Calculated properties

| compound | space group | case | method | remark | result |
|---|---|---|---|---|---|
| monolayer InSe stacked on monolayer WTeS | - | - | r2SCAN+rVV10 | - | interlayer binding energy 14.66 meV/Å²; interfacial distance 3.349 Å; interlayer dipole step -0.001 eV |
| Ca₆ScS₈ | Fm-3m, no. 225 | - | r2SCAN | - | unscreened Drude plasma energy 1.44 eV; energy of the lowest plasmon mode 0.89 eV; width of the transparent region above the plasmon frequency 0.00 eV; absorptance averaged over the solar spectrum in the opaque limit 84 %; daylight transmittance of a 10 nm film 96 %; ⟨ε2^inter⟩ (800–2500 nm) 2.8 |
| Nb₂B₃(010)/TaB₂(10-11) junction | - | - | r2SCAN+rVV10 | - | ideal work of separation (W_sep) 3.79 J/m²; shortest film–substrate distance 2.22 Å; V_CPD -0.406 eV |
| Ti₃Ni₂Rh₂ | C2/m, no. 12 | - | r2SCAN | - | C44 93.3 GPa; C55 68.6 GPa; C66 80.5 GPa; C15 -13.5 GPa; C25 14.8 GPa; C35 18.2 GPa |
| In₂BiSbS₂ | Cm, no. 8 | -3% [010] uniaxial strain, lateral dimensions fixed | rVV10 | without LO-TO splitting | highest Γ-point phonon frequency 254 1/cm |
| Bi₂Sb₃As₃O₁₂ | P-1, no. 2 | - | HSE06 | - | calculated VBM–CBM gap 4.13 eV |
| Sc₂SbTe | R3m, no. 160 | (11-20) face, film thickness 8.1 Å | r2SCAN | - | E_surf 0.83 J/m² |
| MgFeSn₂O₆ | P1, no. 1 | 300 K | r2SCAN+U | - | lattice thermal conductivity along the a axis within a single 100 nm grain 5.5 W/(m K); intragranular κ_lat along the b axis (grain size 100 nm) 5.5 W/(m K); intragrain lattice thermal conductivity along c for a grain size of 100 nm 4.7 W/(m K) |